Crystal  Symmetry  Functional  Luminous transmittance of a 10 nm thick film [%]  Width of the photon-energy range with hyperbolic dispersion [eV]  Mean imaginary part of the interband dielectric function from 800 to 2500 nm
CaHf2N3  P6_3/mmc, no. 194  r²SCAN  78  0.14  11
Ag2Br2F  Pnma, no. 62  r²SCAN  92  0.43  13
AgSnSeS  P4mm, no. 99  r2SCAN+rVV10  72  1.49  5.1